Calculated properties

Task: estimate the DFT (r2SCAN) result for BaFeF4 (Cmc21).
Answer: calculated minimum direct energy gap 1.40 eV

Q: What does DFT (PBEsol) give for gamma-MoC?
A: The density of states within about 0.2 eV of the Fermi energy is 0.208 states/eV per atom, the Fermi-surface average of v<sub>F</sub> is 5.731 10⁵ m/s, the G<sub>H</sub> is 257.3 GPa, the Young's modulus E in the Hill approximation is 627.6 GPa, the stiffness matrix element C11 is 653.3 GPa and the stiffness matrix element C12 is 224.4 GPa.

Task: estimate the GFN1-xTB (tight binding) result for rock-salt BP.
Answer: density of states within about 0.2 eV of the Fermi energy 0.385 states/eV per atom, Fermi-surface average of v<sub>F</sub> 11.15 10⁵ m/s and total energy per atom referenced to the zinc-blende (B3) structure 957.6 meV per atom

Task: estimate the DFT (r2SCAN) result for GdIr2Si2 (P4/nmm).
Answer: ρ 11.87 g/cm³, E<sub>hull</sub> (compound itself excluded from the hull) 33 meV per atom, cohesive energy per atom 6.64 eV atom⁻¹ and density of states at the Fermi energy 0.41 per eV per atom